Computed values

Formula	Symmetry	Functional	PBEsol coefficient of linear thermal expansion (CLTE) at 300 K, averaged over the three axes [ppm/°C]	Average linear thermal expansion coefficient from 300 to 1000 K calculated with PBEsol [ppm/°C]	GGA-PBEsol mean Grüneisen coefficient at 300 K	(∂P/∂T)_V at 300 K from PBEsol [MPa/K]
Th₅La₃	Im3̄m	PBEsol, quasi-harmonic to first order	12.2	13.2	1.17	1.60